Formula & Space group & Case & Functional & Remark & Result \\
\hline
tetradymite (Bi$_2$Te$_2$S) & R-3m & holes & HSE06+SOC & - & Seebeck coefficient at 600 K (doping 1e+19 per cm³) 275 μV/K; Seebeck coefficient at 600 K (doping 1e+20 per cm³) 190 μV/K; Seebeck coefficient at 600 K (doping 1e+21 per cm³) 73 μV/K \\
IrTaSi & Pnma & n-type conduction & r2SCAN+SOC & The undoped crystal's own electrons and holes change the coefficient by 10 μV/K or more up to 10²¹ per cm³ at 300 K, up to 10²¹ at 600 K and up to 10²¹ at 900 K, and the second set's often at heavier doping and lower temperature too. Those values hang on the overlap, and on giving electrons and holes the same relaxation time. HSE06 gives these bands no gap & Seebeck coefficient at 600 K (doping 1e+18 per cm³) -2 μV/K; Seebeck coefficient at 600 K (doping 1e+19 per cm³) -2 μV/K; Seebeck coefficient at 600 K (doping 1e+20 per cm³) -3 μV/K; Seebeck coefficient at 600 K (doping 1e+21 per cm³) -7 μV/K \\
monazite-type BiPO4 & P21/c & holes & HSE06+SOC & - & Seebeck coefficient at 600 K (doping 1e+18 per cm³) 770 μV/K; Seebeck coefficient at 600 K (doping 1e+19 per cm³) 571 μV/K; Seebeck coefficient at 600 K (doping 1e+20 per cm³) 375 μV/K; Seebeck coefficient at 600 K (doping 1e+21 per cm³) 192 μV/K \\
PdNiSi & P-62m & holes & r2SCAN+SOC & The undoped crystal's own electrons and holes change the coefficient by 10 μV/K or more up to 10²¹ per cm³ at 300 K, up to 10²¹ at 600 K and up to 10²¹ at 900 K, and the second set's often at heavier doping and lower temperature too. Those values hang on the overlap, and on giving electrons and holes the same relaxation time & Seebeck coefficient at 600 K (doping 1e+18 per cm³) 18 μV/K; Seebeck coefficient at 600 K (doping 1e+19 per cm³) 18 μV/K; Seebeck coefficient at 600 K (doping 1e+20 per cm³) 18 μV/K; Seebeck coefficient at 600 K (doping 1e+21 per cm³) 17 μV/K \\
CaAg4F6 & P1 & electrons & HSE06+SOC & - & Seebeck coefficient at 600 K (doping 1e+18 per cm³) -511 μV/K; Seebeck coefficient at 600 K (doping 1e+19 per cm³) -315 μV/K; Seebeck coefficient at 600 K (doping 1e+20 per cm³) -137 μV/K \\
ordered Ba$_{1.5}$Sr$_{0.5}$CaWO$_6$ & P1 & n-type conduction & r2SCAN+SOC & - & Seebeck coefficient at 600 K (doping 1e+18 per cm³) -696 μV/K; Seebeck coefficient at 600 K (doping 1e+19 per cm³) -498 μV/K; Seebeck coefficient at 600 K (doping 1e+20 per cm³) -302 μV/K; Seebeck coefficient at 600 K (doping 1e+21 per cm³) -119 μV/K \\
ScBiSe$_3$ & P2$_1$/m & n-type conduction & HSE06+SOC & - & Seebeck coefficient at 600 K (doping 1e+18 per cm³) -525 μV/K; Seebeck coefficient at 600 K (doping 1e+19 per cm³) -330 μV/K; Seebeck coefficient at 600 K (doping 1e+20 per cm³) -153 μV/K; Seebeck coefficient at 600 K (doping 1e+21 per cm³) -36 μV/K \\
barium metasilicate & C2/c & holes & HSE06+SOC & The holes are so heavy that they may hop rather than move in bands, which the calculation assumes & Seebeck coefficient at 600 K (doping 1e+18 per cm³) 788 μV/K; Seebeck coefficient at 600 K (doping 1e+19 per cm³) 590 μV/K; Seebeck coefficient at 600 K (doping 1e+20 per cm³) 392 μV/K; Seebeck coefficient at 600 K (doping 1e+21 per cm³) 198 μV/K \\